compound  symmetry  case  theory  remark  result
Sr2SnMoO6  P2_1/c, #14  -  r²SCAN  -  elastic constant (C46) -9.2 GPa
La2RhAu3  Pmm2, #25  -  r²SCAN  -  density 11.1 g/cm³
C17H13NOS2  P-1, #2  -  r²SCAN+rVV10  -  calculated least direct gap 2.03 eV
amorphous In49Zn26Sn25 oxide  -  -  r²SCAN with HSE06's shift  a learned potential made the glass  refractive index at 633 nm 2.124
LaY3Sc4O12  Pm  at 600 K  r²SCAN  -  lattice thermal conductivity 1.8 W/(m K); isotopically pure lattice thermal conductivity 1.8 W/(m K); lattice thermal conductivity in 100 nm grains 1.6 W/(m K); lattice thermal diffusivity 0.59 mm²/s; isochoric heat capacity 3.10 MJ/(m³ K); heat capacity weighted anharmonic linewidth percent of frequency 7.9
Ti4CAs2N  P-3m1, #164  -  r²SCAN  -  bulk modulus 187 GPa
HgOsCl6  C2/c, #15  -  r²SCAN+rVV10  -  magnetic moment 0.0 μB/atom
Ca2Zr7O16  C2/m, #12  -  r²SCAN  -  density 5.08 g/cm³; energy above competing phases 70 meV/atom; cohesive energy 7.19 eV/atom
wurtzite GaN  P63mc  Zn on Ga's site next to interstitial H  HSE  -  binding energy (positive if they attract) (Fermi level at the valence band's top) 0.96 eV; binding energy (positive if they attract) (Fermi level at mid-gap) 1.30 eV; binding energy (positive if they attract) (Fermi level at the conduction band's bottom) 0.57 eV; binding energy (positive if they attract) (between neutral defects) 4.16 eV
Ca3PuTi4O12  Pm, #6  -  HSE  -  calculated band gap 0.0 eV
Au12In3Sb  Fmm2, #42  -  GGA-PBEsol  -  volume 18 Å³/atom
La3YO6  R-3, #148  at a temperature of 600 K  r²SCAN  -  cubic forces at classical thermal displacements percent of harmonic 20; four phonon percent of heat carrying phonons scattering 6; tunnelling percent of conductivity 15